## orthorhombic Cu₂GeTe₂Se (No. 44)
r2SCAN+rVV10 results
total spin moment per formula unit: 0.00 μB

## orthorhombic Ti₂Sn₃O₁₀ (No. 35)
r2SCAN+rVV10 results
magnetic moment per formula unit: 0.00 μB

## monoclinic LaMgSiN₃ (No. 9)
HSE results
total spin moment per formula unit: 0.00 μB

## orthorhombic Sr₂PdO₃ (No. 71)
HSE results
total magnetic moment: 0.00 μB per formula unit

## hexagonal SnTaS₂ (No. 194)
r2SCAN+rVV10 results
magnetic moment per formula unit: 0.00 μB

## W9Se6S11 (C2/m)
r2SCAN+rVV10 results
magnetic moment: 0.00 μB/formula unit

## Ca2MnPt2 (Immm)
r²SCAN results
magnetic moment per formula unit: 0.00 μB

## rhombohedral PdTe₆O₁₃ (No. 148)
HSE06+D3 results
magnetic moment: 0.00 μB/formula unit

## Zr3V2Se10 (C2/m)
rev-vdW-DF2 results
remark: another spin order may be lower
total magnetic moment per formula unit: 2.24 μB

## tetragonal ScNiIrSi₃ (No. 139)
r²SCAN results
net magnetic moment: 0.00 μB/formula unit

## Sn3Te2I2 (R-3m)
r²SCAN results
magnetic moment per formula unit: 0.00 μB

## K2EuSiSe5 (P21/c)
rVV10 results
remark: in its own antiferromagnetic order
magnetic moment: 0.00 μB/formula unit

## rhombohedral MgSeO₃ (No. 148)
r2SCAN+rVV10 results
total spin moment: 0.00 μB per formula unit

## cubic Ba₂RuTaO₆ (No. 225)
TPSS results
total magnetic moment: 1.01 μB/formula unit

## L12 VNi3 (Pm-3m)
r²SCAN results
remark: other calculations of this phase find no net moment
net moment: 1.10 μB/formula unit

## InNHF (P-3m1)
HSE06+D3 results
magnetic moment: 0.00 μB per formula unit

## monoclinic Ir₂Pt₂Ni (No. 12)
SOGGA results
magnetic moment: 0.29 μB per formula unit

## delafossite AgNiO₂ (No. 166)
r²SCAN results
remark: the magnetic order is undecided
magnetic moment: 1.0 μB/formula unit

## tetragonal Ca₃MgPd₂Cd₄ (No. 127)
GGA-PBEsol results
total magnetic moment: 0.00 μB/formula unit

## tetragonal AcC₂ (No. 139)
r²SCAN results
magnetic moment: 0.00 μB per formula unit

## cubic BeAl₆As₄Se₄ (No. 216)
r2SCAN+rVV10 results
net magnetic moment: 0.00 μB per formula unit

## trigonal LaTiO₃ (No. 156)
GGA-PBEsol results
remark: another spin order may be lower
total spin moment: 1.00 μB/formula unit

## orthorhombic SiSe₂ (No. 72)
r²SCAN results
net magnetic moment: 0.00 μB per formula unit

## monoclinic ScMg₃TiSb₄ (No. 6)
r2SCAN+rVV10 results
total spin moment: 0.00 μB per formula unit